Calculated properties

According to r²SCAN with HSE06 band edges, a Li interstitial (Li_i) in Li3NbO4 (lithium orthoniobate) [P2/c] (remark: further charges may be stable) has an emission FWHM at room temperature for hole capture in charge state 0 of 0.74 eV.
According to r²SCAN with HSE06 band edges, an Y vacancy defect (VY) in SrY2O4 (strontium yttrium oxide) [Pnma] (site 4c at 0.08 0.25 0.39) (remark: further charges may be stable) has an emission FWHM at room temperature for electron capture in charge state -2 of 0.63 eV.